Simulation summary

| formula | space group | system | functional | remark | surface energy [J/m2] |
|---|---|---|---|---|---|
| Ti5Si2C3 MAX phase | - | (01-18) surface plane | DFT (r2SCAN) | - | 2.34 |
| ScAlN2 | Pmc21 | (130) surface | DFT (r2SCAN) | - | 1.86 |
| trigonal SnCs2Cl6 | P-3m1 | (10-10) surface plane, thickness t = 18.7 Å | DFT (LDA) | doubtful: it includes the strain energy of another functional's geometry | 0.15 |
| schafarzikite-type MgSb2O4 | - | (110) surface plane | DFT (r2SCAN) | - | 0.35 |
| Co3CuN | Pm-3m | (210) surface | DFT (r2SCAN) | - | 1.98 |
| tetragonal InPd2Hf2 | P4/mbm | (210) surface plane | DFT (r2SCAN) | - | 1.72 |
| rhombohedral W2Se3S | R3m | (01-18) surface plane | DFT (r2SCAN) | may be polar | 0.69 |
| CuNi2(PO4)2 | P21/c | (011) surface, ending in Ni over half a plane of O and O | r2SCAN+U | - | 0.72 |
| tetragonal AlTi8 | I4/mmm | (110) surface plane, outermost layer 3 Ti, subsurface Ti2Al | DFT (r2SCAN) | - | 1.87 |
| monoclinic Al2Ca3SrGe2O12 | Pm | (11-1) surface plane | r2SCAN+rVV10 | - | 1.26 |
| MoB | I41/amd | (112) surface | DFT (r2SCAN) | - | 2.72 |
| Pd5Au7 | C2/m | (20-1) surface | DFT (r2SCAN) | - | 1.28 |